Crystal; Space group; Functional; Volume of the unit cell (hexagonal axes, 6 atoms) [Å³]; Volume per atom [Å³]
IrPt; R-3m, rhombohedral; SCAN; 85.08; 14.18